Formula  Space group  Theory  Unit cell volume (12 atoms) [Å³]
monoclinic Hg2ZnS3  C2  PBE+D3(BJ)  262.3